[r2SCAN+U] MnAuF₅ (space group Cm, No. 8): unit-cell volume (14 atoms) = 247.7 Å³
[r2SCAN meta-GGA] Zr₂Nb₂Pb₂C₃ (space group P-3m1, No. 164): volume of the unit cell (9 atoms) = 156.5 Å³, volume per atom = 17.39 Å³
[r2SCAN meta-GGA] Pt₅P₂ (space group C2/c, No. 15): unit cell volume = 432.9 Å³, number of formula units Z = 4
[r2SCAN meta-GGA] Al₇AsSb₆ (space group R3m, No. 160): unit cell volume (hexagonal axes, 42 atoms) = 1197 Å³
[DFT (PBEsol)] Hf₃Ta₃In₂ (space group I4mm, No. 107): unit cell volume = 315.7 Å³, number of formula units Z = 2
[DFT (PBEsol)] YTa₂Ni₂ (space group I4/mmm, No. 139): cell volume = 175.3 Å³, number of atoms in the cell = 10
[r2SCAN meta-GGA] Li3Y3P4 (space group R-3m): volume of the conventional unit cell (hexagonal axes) = 564.3 Å³, number of atoms in the cell = 30
[OFR2] Ti₇Ge (space group Pm-3, No. 200): cell volume (8 atoms) = 131.5 Å³
[r2SCAN+rVV10] Ba9SrTi10O30 (space group P4): unit cell volume = 635.0 Å³, number of formula units Z = 1
[DFT-LDA] C₈H₄Cl₂O₂ (space group C2/c, No. 15): unit cell volume = 683.7 Å³, number of atoms in the cell = 64
[r2SCAN meta-GGA] UAsTe (space group P4/nmm, No. 129): cell volume V (Z = 2) = 156.8 Å³, volume per atom = 26.14 Å³
[HSE06 hybrid DFT] ZnAlON (space group Pca2₁, No. 29): unit cell volume (Z = 4) = 176.8 Å³, volume per atom = 11.05 Å³
[r2SCAN meta-GGA] Ba₂PbTeO₆ (space group R-3, No. 148): unit cell volume (hexagonal axes) = 487.2 Å³, number of atoms in the cell = 30
[PET-OMat-S (machine-learned potential)] nickel monogermanide (space group P6₃/mmc, No. 194): cell volume V (Z = 2) = 56.59 Å³
[DFT-LDA] Sr₆TaSe₈ (space group Fm-3m, No. 225): cell volume V = 1755 Å³, number of formula units Z = 4, volume per atom = 29.25 Å³
[r2SCAN+rVV10] LiAl2Te4 (space group P-3m1): volume of the unit cell (7 atoms) = 207.7 Å³, volume per atom = 29.67 Å³